Cu7Ag3 (space group P4/mmm); r2SCAN meta-GGA; atomic volume: 13.2 Å³/atom
LiSrBi (space group P4/nmm, No. 129), (1 0 0)-oriented surface, 7.2 Å film; PET-OMAD-S (machine-learned potential); specific surface energy: 0.72 J/m2